DFT results

In2Se3-tet on CdI2; HSE06 with r²SCAN's spin-orbit shift; calculated lower sheet's gap 3.12 eV; calculated upper sheet's gap 1.50 eV
bilayer with MoSi2N4 on top of PbFI; HSE06 with r²SCAN's spin-orbit shift; calculated lower sheet's gap 2.774 eV; calculated upper sheet's gap 2.396 eV
LaOCl on PbI2; HSE06 with r²SCAN's spin-orbit shift; calculated lower sheet's gap 2.54 eV; calculated upper sheet's gap 5.90 eV
bilayer with SbI3 on top of MoSi2N4; HSE06 with r²SCAN's spin-orbit shift; calculated lower sheet's gap 2.40 eV; calculated upper sheet's gap 2.42 eV
LaOI on SnS2; HSE06 with r²SCAN's spin-orbit shift; calculated lower sheet's gap 2.46 eV; calculated upper sheet's gap 4.50 eV
bilayer with CdI2 on top of HfSeS; HSE06 with r²SCAN's spin-orbit shift; calculated lower sheet's gap 1.41 eV; calculated upper sheet's gap 3.12 eV
bilayer with PdSe2 on top of ZrS2; HSE06 with r²SCAN's spin-orbit shift; calculated lower sheet's gap 1.98 eV; calculated upper sheet's gap 2.25 eV
bilayer with Mo0.5W0.5S2 on top of WTeS; HSE06 with r²SCAN's spin-orbit shift; calculated lower sheet's gap 1.649 eV; calculated upper sheet's gap 2.051 eV
bilayer with SnO on top of phosphorene; HSE06 with r²SCAN's spin-orbit shift; calculated lower sheet's gap 1.55 eV; calculated upper sheet's gap 3.96 eV
bilayer with ZrSe2 on top of HfNBr; HSE06 with r²SCAN's spin-orbit shift; calculated lower sheet's gap 2.97 eV; calculated upper sheet's gap 1.08 eV
bilayer with WSe2 on top of MoS2; HSE06 with r²SCAN's spin-orbit shift; calculated lower sheet's gap 2.07 eV; calculated upper sheet's gap 1.72 eV
bilayer with MoSeS on top of phosphorene; HSE06 with r²SCAN's spin-orbit shift; calculated lower sheet's gap 1.55 eV; calculated upper sheet's gap 1.94 eV
CdBr2 on CdI2; HSE06 with r²SCAN's spin-orbit shift; calculated lower sheet's gap 3.12 eV; calculated upper sheet's gap 4.38 eV
bilayer with SnO on top of arsenene; HSE06 with r²SCAN's spin-orbit shift; calculated lower sheet's gap 2.12 eV; calculated upper sheet's gap 3.96 eV
bilayer with LaOBr on top of PtSTe; HSE06 with r²SCAN's spin-orbit shift; calculated lower sheet's gap 1.23 eV; calculated upper sheet's gap 5.54 eV